We ran r2SCAN on AgAuGeSr in I4/mmm, no. 139 and found that its cell volume V (16 atoms) is 376.3 Å³.

We ran PBE on rhombohedral aluminum carbide and found that its cell volume V (hexagonal axes, 21 atoms) is 244.7 Å³ and its volume per atom is 11.65 Å³.

We ran BEEF-vdW on Gd3InO in Pm-3m, no. 221 and found that its cell volume V (5 atoms) is 116.8 Å³.

When KO4Se in P-1, no. 2 is calculated with MACE-MPA-0 (machine-learned potential), the cell volume V is 220.5 Å³ and the number of atoms in the cell is 12.

We ran r²SCAN+rVV10 on Sr2Pd2In in C2/c and found that its cell volume V (Z = 4) is 504.6 Å³.

We ran PET-MAD-S 1.6 (machine-learned potential) on CHfNNb in P-6m2, no. 187 and found that its cell volume V (Z = 1) is 53.93 Å³ and its volume per atom is 13.48 Å³.

We ran r²SCAN+rVV10 on MgGa2S4 in P-3m1 and found that its cell volume V (Z = 1) is 144.5 Å³.

We ran HSE06 on AgMgZn4 in P-6, no. 174 and found that its cell volume V (6 atoms) is 96.67 Å³.